According to MACE-MPA-0 (machine-learned potential), AuAg7InGa (space group Pm) has a conventional cell volume (Z = 1) of 185.9 Å³.

According to GGA-PBEsol, PdNi5B2 (space group No. 71) has a conventional cell volume of 160.4 Å³, a number of atoms in the cell of 16 and a volume per atom of 10.02 Å³.

According to SCAN+rVV10, In2BiP (space group No. 115) has a conventional cell volume (4 atoms) of 123.4 Å³.

At the SevenNet-0 (machine-learned potential) level, Y2Co2Ga (space group No. 71) shows a conventional cell volume of 185.1 Å³ and a number of atoms in the cell of 10.

According to PET-MAD-S 1.6 (machine-learned potential), BeHgGe2N4 (space group No. 21) has a conventional cell volume of 259.1 Å³, a number of formula units Z of 2 and a volume per atom of 16.19 Å³.

At the MACE-MPA-0 (machine-learned potential) level, YCuSTe (space group No. 14) shows a conventional cell volume (16 atoms) of 348.9 Å³.

At the r²SCAN level, Ge3Sn3C2 (space group No. 25) shows a conventional cell volume of 160.9 Å³, a number of atoms in the cell of 8 and a volume per atom of 20.11 Å³.

According to SOGGA, BaMg2AgAu (space group No. 107) has a conventional cell volume (10 atoms) of 247.5 Å³.

At the r2SCAN+rVV10 level, PbClBr (space group Pnma) shows a conventional cell volume of 325.5 Å³ and a number of formula units Z of 4.

According to r²SCAN, diamond cubic Si has a conventional cell volume (8 atoms) of 161.4 Å³.

At the r²SCAN level, BaSrPd2As4 (space group No. 38) shows a conventional cell volume of 366.4 Å³ and a number of formula units Z of 2.

At the GGA-PBEsol level, Sr2AuP (space group R3m) (remark: doubtful: it relaxed to a cell whose proportions differ from the given one's by over 8%) shows a conventional cell volume (hexagonal axes) of 365.4 Å³, a number of formula units Z of 3 and a volume per atom of 30.45 Å³.

At the r2SCAN+rVV10 level, hexagonal antiperovskite Ba3SbN (space group P63/mmc) shows a conventional cell volume of 325.3 Å³, a number of formula units Z of 2 and a volume per atom of 32.53 Å³.

At the r2SCAN+U level, FeMoO5 (space group No. 2) shows a conventional cell volume (Z = 4) of 373.0 Å³.

According to SCAN, TiW (space group No. 25) has a conventional cell volume of 128.6 Å³ and a number of atoms in the cell of 8.

According to r²SCAN, Hf2AgN (space group No. 194) has a conventional cell volume (8 atoms) of 128.1 Å³.

According to r2SCAN0, Fr3RbCu4 (space group No. 47) has a conventional cell volume of 338.0 Å³ and a number of atoms in the cell of 8.

According to r²SCAN, Pd8AuAl (space group No. 83) has a conventional cell volume of 150.0 Å³ and a number of atoms in the cell of 10.

According to GGA-PBEsol, La2CoNiS6 (space group No. 148) has a conventional cell volume (hexagonal axes) of 535.1 Å³ and a number of formula units Z of 3.

According to HSE, NbVN (space group No. 129) has a conventional cell volume (6 atoms) of 68.46 Å³ and a volume per atom of 11.41 Å³.

According to revTPSS, KScZr2O6 (space group No. 38) has a conventional cell volume (Z = 2) of 284.5 Å³.

At the r²SCAN level, YIn3 (space group No. 194) shows a conventional cell volume of 197.7 Å³, a number of atoms in the cell of 8 and a volume per atom of 24.71 Å³.

According to r2SCAN+rVV10, Zn2TiSnN4 (space group No. 31) has a conventional cell volume (Z = 2) of 201.4 Å³.

At the GGA-PBEsol level, NaGaSi2Te6 (space group No. 140) shows a conventional cell volume (40 atoms) of 1286 Å³.

At the r²SCAN level, ScPtZn2 (space group Fm-3m) shows a conventional cell volume of 243.8 Å³, a number of atoms in the cell of 16 and a volume per atom of 15.24 Å³.

According to rVV10, RuPtAgGa (space group No. 216) has a conventional cell volume (16 atoms) of 252.2 Å³ and a volume per atom of 15.77 Å³.

According to GGA-PBEsol, WTi3 (space group No. 123) has a conventional cell volume of 64.76 Å³ and a number of formula units Z of 1.

At the r²SCAN level, V6ZnAl (space group Amm2) shows a conventional cell volume of 223.7 Å³ and a number of formula units Z of 2.

At the MS2 level, PtPdGe (space group No. 189) shows a conventional cell volume (9 atoms) of 135.2 Å³.

At the PBE+D3(BJ) level, Bi5AsSe3Te3 (space group No. 156) shows a conventional cell volume of 356.3 Å³ and a number of atoms in the cell of 12.

According to r2SCAN+rVV10, InSnCl3 (space group No. 36) has a conventional cell volume of 579.6 Å³ and a number of atoms in the cell of 20.

At the r2SCAN+rVV10 level, CsCl-type MnNi (remark: doubtful: the cell's symmetry or starting geometry may have kept it from a lower structure) shows a conventional cell volume (2 atoms) of 24.16 Å³ and a volume per atom of 12.08 Å³.